DFT (PBEsol) run on Sc5SbTe5 (P-1) finished: density of states within about 0.4 eV of the Fermi level = 0.414 states/eV per atom
r²SCAN+D3(BJ)+SOC run on ordered Ta0.5Nb0.5W5 (P-1) finished: density of states within about 0.4 eV of the Fermi level = 0.350 states/eV per atom
DFT (PBEsol) run on Ta2Nb4As3P3 (P1), Zr-for-Nb substitution (site 3 of 4), 1 of 16 replaced (remark: doubtful: it relaxed to a cell whose proportions differ from the given one's by over 8%) finished: density of states within about 0.4 eV of the Fermi level = 0.314 states/eV per atom
DFT (LDA) run on ZnTe (P6_3/mmc) finished: density of states within about 0.4 eV of the Fermi level = 0.319 states/eV per atom
OFR2 run on In4Ga3AlSe8 (P-42m) finished: density of states within about 0.4 eV of the Fermi level = 0.137 states/eV per atom
DFT (PBEsol) run on Ca2Pt3PdSi4 (C222), neutral interstitial Si, 30-atom simulation cell finished: density of states within about 0.4 eV of the Fermi level = 0.372 states/eV per atom
DFT (r2SCAN) run on Hf2TaS5Te (P3m1), Ga-for-Hf substitution (6-fold site), 1 of 8 replaced finished: density of states within about 0.4 eV of the Fermi level = 0.334 states/eV per atom
hybrid DFT (HSE06) run on HfCu3Se2S2 (Cmm2) (remark: doubtful: it relaxed to a cell whose proportions differ from the given one's by over 8%) finished: density of states within about 0.4 eV of the Fermi level = 0.450 states/eV per atom, energy of mixing from HfCu3S4 and HfCu3Se4 in the P-43m structure = -14.07 meV/atom